Within DFT-r2SCAN, Co6Ag3C in Fmmm is found to have a unit cell volume of 511.6 Å³ and a number of formula units Z of 4. Mg2Y2Cu2As3P in #8 was studied in DFT-PBEsol, where its unit cell volume equals 391.8 Å³ and its number of atoms in the cell equals 20. Within DFT-PBEsol, spinel Ni3S4 is found to have a unit cell volume (Z = 8) of 807.5 Å³. Within rVV10, h-BN in #194 is found to have a unit cell volume (4 atoms) of 36.38 Å³. Ge2Ga2Se5 in #164 was studied in r2SCAN+rVV10, where its unit cell volume equals 196.5 Å³, its number of formula units Z equals 1 and its volume per atom equals 21.83 Å³. TaS2 in #14 was studied in DFT-r2SCAN, where its unit cell volume equals 243.8 Å³ and its number of formula units Z equals 4. Within DFT (LDA), ZrNb in #227 is found to have a unit cell volume (Z = 8) of 304.7 Å³. MgRh3B in #194 was studied in DFT-r2SCAN, where its unit cell volume (10 atoms) equals 132.3 Å³. Within DFT-r2SCAN, Mg2AlPaS6 in R3 is found to have a unit cell volume (hexagonal axes, Z = 3) of 625.8 Å³ and a volume per atom of 20.86 Å³. Nb2S in #129 was studied in r2SCAN+D3(BJ), where its unit cell volume equals 101.3 Å³ and its number of atoms in the cell equals 6. Within DFT-PBE, Ta5C3S4 in #156 is found to have a unit cell volume (12 atoms) of 197.2 Å³. Within DFT-PBEsol, Ni3ZnInGa in P-6m2 is found to have a unit cell volume of 87.78 Å³ and a number of formula units Z of 1. Cu2HgPbTe4 in #121 was studied in PET-MAD-S 1.6 (machine-learned potential), where its unit cell volume equals 502.3 Å³ and its number of atoms in the cell equals 16. Within DFT-PBEsol, MgCd4Se2Te3 in #119 is found to have a unit cell volume (20 atoms) of 624.4 Å³. Mo2IrCu in Fmmm was studied in DFT-HSE06, where its unit cell volume equals 224.5 Å³ and its number of atoms in the cell equals 16. CaAuZn2Ga in I4mm was studied in DFT-HSE06, where its unit cell volume equals 201.2 Å³ and its number of atoms in the cell equals 10.